BaPbV2Se6 in P-6m2
functional: DFT (PBE)
remark: another spin order may be lower
total magnetic moment: 1.63 μB per formula unit

InAl2P3 in Cmc21
functional: HSE06 hybrid DFT
total spin moment: 0.00 μB/formula unit

Mn3Ru6Sn2Sb in P-3m1
functional: r2SCAN meta-GGA
total magnetic moment: 0.00 μB/formula unit

LiBaCa in P6_3/mmc
functional: r2SCAN meta-GGA
net moment: 0.71 μB/formula unit

Y2Mg2Os in I4/mmm
functional: r2SCAN+rVV10
magnetic moment: 0.00 μB per formula unit

Bi3AsTe6 in R3m
functional: vdW-DF-cx
total magnetization: 0.00 μB per formula unit

BaAg5In in I-4m2
functional: r2SCAN meta-GGA
total spin moment per formula unit: 0.00 μB

Nd2CN2O2 in P-3m1
functional: DFT (PBEsol)
remark: other calculations of this phase find no net moment
total magnetization: 6.00 μB per formula unit